Calculated properties

Calculations on IrSe2 (space group No. 164) with r²SCAN+rVV10 yield a total spin moment of 0.00 μB per formula unit. With r²SCAN+D4, we obtain for AuSbTe3 (space group No. 160) a total spin moment of 0.00 μB per formula unit. Calculations on BiMoO3 (space group Fd-3m) with r²SCAN+rVV10 yield a total spin moment of 2.02 μB per formula unit. Calculations on NiRe2O8 (space group No. 164) with HISS yield a total spin moment of 2.00 μB per formula unit. Calculations on rock-salt CrN (space group Fm-3m) with DFT (PBE) (remark: not the ground state) yield a total spin moment of 2.51 μB per formula unit. Calculations on KSiBO4 (space group No. 82) with r2SCAN meta-GGA yield a total spin moment of 0.00 μB per formula unit. With WC, we obtain for La2VAlO6 (space group No. 123) (remark: another spin order may be lower) a total spin moment of 2.0 μB per formula unit. Calculations on Li2NiCoO4 (space group No. 74) with r2SCAN meta-GGA (remark: the magnetic order is undecided) yield a total spin moment of 1.00 μB per formula unit. Calculations on Fe4Pd3Pt2 (space group No. 44) with DFT (PBEsol) (remark: another spin order may be lower) yield a total spin moment of 13.03 μB per formula unit. Calculations on ZnFe2O4 (space group P21/m) with r²SCAN+U yield a total spin moment of 0.00 μB per formula unit. With r2SCAN meta-GGA, we obtain for LiMg2In2 (space group No. 63) a total spin moment of 0.00 μB per formula unit. Calculations on NbV2As3 (space group Pmc21) with r2SCAN meta-GGA yield a total spin moment of 0.00 μB per formula unit.